DFT results

Task: estimate the DFT (r2SCAN) result for PtRb3H5 (P4/mbm).
Answer: u_rms of Rb along c at 298 K 0.193 Å, u_rms,⊥c(Rb, 298 K) 0.196 Å, u_rms of Pt along c at 298 K 0.135 Å, u_rms,⊥c(Pt, 298 K) 0.148 Å, u_rms of H along c at 298 K 0.210 Å and u_rms,⊥c(H, 298 K) 0.259 Å

Q: What does DFT (r2SCAN) give for ReLi5N4 (Pmmn)?
A: The Li a-axis RMS displacement at 298 K is 0.113 Å, the RMS atomic displacement (Li, b axis, 298 K) is 0.106 Å, the u_rms of Li along c at 298 K is 0.106 Å, the Re a-axis RMS displacement at 298 K is 0.062 Å, the RMS atomic displacement (Re, b axis, 298 K) is 0.060 Å and the u_rms of Re along c at 298 K is 0.062 Å.

Q: What does r2SCAN+rVV10 give for AlAgGeSe4 (I-4)?
A: The u_rms of Se along c at 298 K is 0.116 Å and the u_rms,⊥c(Se, 298 K) is 0.113 Å.

Task: estimate the DFT (r2SCAN) result for In3Gd5O (I4/mcm).
Answer: u_rms of Gd along c at 298 K 0.107 Å, u_rms,⊥c(Gd, 298 K) 0.097 Å, u_rms of In along c at 298 K 0.102 Å, u_rms,⊥c(In, 298 K) 0.095 Å, u_rms of O along c at 298 K 0.091 Å and u_rms,⊥c(O, 298 K) 0.097 Å

Q: What does DFT (r2SCAN) give for Ga3Sr3N5 (P-1)?
A: The Sr a-axis RMS displacement at 298 K is 0.093 Å, the RMS atomic displacement (Sr, b axis, 298 K) is 0.094 Å, the u_rms of Sr along c at 298 K is 0.084 Å, the Ga a-axis RMS displacement at 298 K is 0.070 Å, the RMS atomic displacement (Ga, b axis, 298 K) is 0.072 Å and the u_rms of Ga along c at 298 K is 0.070 Å.

Task: estimate the r2SCAN+U result for Mn5O8 (C2/m).
Answer: Mn a-axis RMS displacement at 298 K 0.066 Å, RMS atomic displacement (Mn, b axis, 298 K) 0.064 Å, u_rms of Mn along c at 298 K 0.065 Å, O a-axis RMS displacement at 298 K 0.075 Å, RMS atomic displacement (O, b axis, 298 K) 0.071 Å and u_rms of O along c at 298 K 0.072 Å

Task: estimate the DFT (r2SCAN) result for SbO2F (C2/c).
Answer: Sb a-axis RMS displacement at 298 K 0.063 Å, RMS atomic displacement (Sb, b axis, 298 K) 0.058 Å, u_rms of Sb along c at 298 K 0.054 Å, O a-axis RMS displacement at 298 K 0.091 Å, RMS atomic displacement (O, b axis, 298 K) 0.077 Å and u_rms of O along c at 298 K 0.072 Å

Q: What does DFT (r2SCAN) give for MgZnPtO4 (Imma)?
A: The Mg a-axis RMS displacement at 298 K is 0.069 Å, the RMS atomic displacement (Mg, b axis, 298 K) is 0.070 Å, the u_rms of Mg along c at 298 K is 0.073 Å, the Zn a-axis RMS displacement at 298 K is 0.085 Å, the RMS atomic displacement (Zn, b axis, 298 K) is 0.067 Å and the u_rms of Zn along c at 298 K is 0.075 Å.